Simulation summary

HISS predicts that TiWTaC3 (space group P3m1) has a lowest q = 0 optical phonon frequency ν_opt (minus sign if imaginary) of 95.94 cm⁻¹.